| formula | space group | system | observed | functional | remark | formation energy from the elements [eV per atom] |
|---|---|---|---|---|---|---|
| BaMgPtAg | R3m | - | - | DFT (r2SCAN) | - | -0.56 |
| Co7Al | Fm-3m | - | - | DFT (r2SCAN) | - | -0.07 |
| Ba2InO3Cl | P4/nmm | - | - | DFT-PBEsol | - | -2.38 |
| LaNbVSi2C | P4/mmm | SL with (m, n) = (2, 2) | - | OFR2 | doubtful: it includes the strain energy of another functional's geometry | -0.65 |
| W3Re2B4C3 | P3m1 | - | - | DFT (r2SCAN) | - | -0.27 |
| K2YScTe4 | P2/m | - | - | PET-MAD-S 1.6+D3(BJ) (machine-learned potential) | - | -1.62 |
| HfSnPtSe6 | P3m1 | - | - | SCAN+rVV10 | doubtful: it includes the strain energy of another functional's geometry | -0.77 |
| Zn3S2Se | Cmc21 | - | - | MACE-MPA-0 (machine-learned potential) | - | -0.78 |
| WC (tungsten monocarbide) | R3m | - | WC (P-6m2): formation enthalpy -38 kJ/mol (298 K) | DFT (r2SCAN) | - | -0.07 |
| LaCu2O4 | C2/c | - | - | r²SCAN+U | - | -1.87 |
| Hf11ZrFe2Ni2 | Amm2 | - | - | DFT (r2SCAN) | doubtful: it includes the strain energy of another functional's geometry | -0.06 |
| Sr3CuNb2O9 | C2/m | - | - | DFT (r2SCAN) | - | -2.87 |
| ordered Cd0.6Zn0.4Te | Imm2 | - | - | DFT (LDA) | - | -0.38 |
| Sc15OsMo8O48 | Fmm2 | - | - | r²SCANh | - | -2.95 |
| AuGeSi | Amm2 | - | - | DFT (r2SCAN) | - | 0.08 |
| VPbO2 | R-3m | - | - | DFT-PBEsol | - | -1.64 |